NaGaBr2 (sodium gallium bromide) in P4/mmm was studied in r²SCAN+rVV10 shifted to the HSE06 gap, where its long-wavelength refractive index equals 2.23, its optical permittivity ε_opt equals 4.99, its refractive index n (λ = 589 nm) equals 2.50, its long-wavelength Δn equals 0.006, its double refraction for 589 nm light equals 0.004 and its direct absorption onset at α = 1 μm⁻¹ equals 1.90 eV.
K3Cu2Cl9 in P-3m1 was studied in r²SCAN shifted to the HSE06 gap, where its long-wavelength refractive index equals 2.62, its optical permittivity ε_opt equals 6.88, its refractive index n (λ = 589 nm) equals 2.85, its long-wavelength Δn equals 0.004, its double refraction for 589 nm light equals 0.134 and its direct absorption onset at α = 1 μm⁻¹ equals 1.32 eV.
Within r²SCAN+rVV10 shifted to the HSE06 gap, CH6MnN10 in P21/c is found to have a long-wavelength refractive index of 1.88, an optical permittivity ε_opt of 3.54, a refractive index n (λ = 589 nm) of 1.95, a long-wavelength Δn of 0.409, a double refraction for 589 nm light of 0.455 and an Abbe value of 18.
Rb5Hf2F13 in C2/m was studied in r²SCAN shifted to the HSE06 gap, where its long-wavelength refractive index equals 1.44, its optical permittivity ε_opt equals 2.08, its refractive index n (λ = 589 nm) equals 1.45, its long-wavelength Δn equals 0.010, its double refraction for 589 nm light equals 0.011 and its Abbe value equals 97.
Within r²SCAN+rVV10 shifted to the HSE06 gap, Rb2PdP2 (rubidium palladium phosphide) in Cmcm is found to have a long-wavelength refractive index of 2.64, an optical permittivity ε_opt of 6.97, a refractive index n (λ = 589 nm) of 3.40, a long-wavelength Δn of 0.465, a double refraction for 589 nm light of 1.228 and a direct absorption onset at α = 1 μm⁻¹ of 2.35 eV.
RbTlBeBr4 in P21/m was studied in r²SCAN shifted to the HSE06 gap + spin-orbit coupling, where its long-wavelength refractive index equals 1.88, its optical permittivity ε_opt equals 3.53, its refractive index n (λ = 589 nm) equals 1.93, its long-wavelength Δn equals 0.023, its double refraction for 589 nm light equals 0.027 and its Abbe value equals 25.
Cs6AlAs3 (cesium aluminum arsenide) in P2_1/m was studied in r²SCAN+rVV10 shifted to the HSE06 gap, where its long-wavelength refractive index equals 2.61, its optical permittivity ε_opt equals 6.80, its refractive index n (λ = 589 nm) equals 3.39, its long-wavelength Δn equals 0.245, its double refraction for 589 nm light equals 0.806 and its direct absorption onset at α = 1 μm⁻¹ equals 1.81 eV.
Within r²SCAN+U shifted to the HSE06 gap, YbCrTeO6 in P-31c is found to have a long-wavelength refractive index of 1.93, an optical permittivity ε_opt of 3.73, a refractive index n (λ = 589 nm) of 1.98, a long-wavelength Δn of 0.074, a double refraction for 589 nm light of 0.094 and an Abbe value of 22.